{"compound": "magnetite (Fe3O4)", "space_group": "Fd-3m", "method": "r2SCAN+rVV10", "conventional cell volume [Å³]": 578.5, "number of formula units Z": 8, "volume per atom [Å³]": 10.33}